1. YAg₈Al₄ (#139): r²SCAN E_f -0.21 eV per atom
2. LaRh₂GeSi (#107): r²SCAN E_f -1.05 eV per atom
3. Mo₂O (#141): r²SCAN E_f -0.53 eV per atom
4. Sc2Zr3Ge5 (Cmcm): r²SCAN E_f -0.88 eV per atom